U₂AsON [P3m1, No. 156] by DFT-r2SCAN → magnetisation 0.52 T, spin polarisation at Fermi level 100 %
Mn₂AgTl₃Se₆ [C2/m, No. 12] by DFT-r2SCAN → magnetisation 0.26 T, spin polarisation at Fermi level 40 %
Tl2EuP4O12 [I-4] by DFT-r2SCAN → magnetisation 0.28 T
Sn₃YBa₄O₁₂ [Im3̄m, No. 229] by DFT-r2SCAN → magnetisation 0.039 T, spin polarisation at Fermi level -78 %